When amorphous Si0.5Li0.25Sr0.25O1.375 is calculated with r2SCAN with HSE06's shift (remark: a learned potential made the glass), the calculated E_Tauc is 6.219 eV and the n(633 nm) is 1.598.